Calculated properties

## rhombohedral InAgBr$_{2}$ in R3m, #160
PET-OMat-S (machine-learned potential) results
unit cell volume (hexagonal axes, 12 atoms): 464.1 Å³
volume per atom: 38.68 Å³

## HfCo2Ge2 in I4/mmm
GGA-PBE results
unit cell volume (Z = 2): 145.6 Å³